First-principles data

With r²SCAN, we obtain for plutonium zirconium nitride (PuZr2N4) [No. 63] an energy above hull of 0.0 meV/atom, a cohesive energy of 6.51 eV/atom, a states at Fermi level of 0.10 per eV per atom, an unenhanced Sommerfeld coefficient of 1.75 mJ/(mol K²), a density of 8.83 g/cm³ and a formation energy with spin-orbit coupling of -1.713 eV/atom.
With PBEsol+DMFT, we obtain for Zr3MoAu2 intermetallic [No. 123] (lattice parameters set to Zr3MoRh2 values) an electronic heat capacity coefficient γ of 11.514 mJ/(mol K²).
Calculations on La3Ir4Zn4 intermetallic [No. 71] with r²SCAN yield an energy above hull of 62 meV/atom, a cohesive energy of 4.78 eV/atom, a states at Fermi level of 0.38 per eV per atom, an unenhanced Sommerfeld coefficient of 9.8 mJ/(mol K²), a density of 11.08 g/cm³ and a formation energy with spin-orbit coupling of -0.565 eV/atom.
Calculations on MnFe intermetallic [No. 65] (biaxial ε∥ = -1.2%, (010) plane) with PBEsol+DMFT yield an electronic heat capacity coefficient γ of 14.082 mJ/(mol K²).